Calculated properties

DFT (r2SCAN) run on MgGa2GeN4 (Pmn21), temperature: 300 finished: lattice thermal conductivity κ_L in the c direction at 300 K from the phonon BTE with the r2SCAN functional = 97.59 W/m-K
DFT (r2SCAN) run on Ti2CoCuSn2 (P-4m2), temperature: 300 finished: lattice thermal conductivity κ_L in the c direction at 300 K from the phonon BTE with the r2SCAN functional = 10.21 W/m-K